Simulation summary

r2SCAN0 run on cubic Hf7MoO16 (space group Fm-3m, No. 225) finished: unit cell volume = 1012 Å³, number of formula units Z = 4, volume per atom = 10.54 Å³
DFT-PBEsol run on tetragonal AlH5Li2 (space group P4/mmm, No. 123) finished: volume of the conventional unit cell = 79.19 Å³, number of formula units Z = 1, volume per atom = 9.899 Å³
SevenNet-l3i5 (machine-learned potential) run on chalcopyrite cadmium tin arsenide finished: cell volume V (Z = 4) = 471.8 Å³
DFT-r2SCAN run on tetragonal Fe2Ni9Zn (space group P4/mmm, No. 123) finished: unit-cell volume = 130.7 Å³, number of atoms in the cell = 12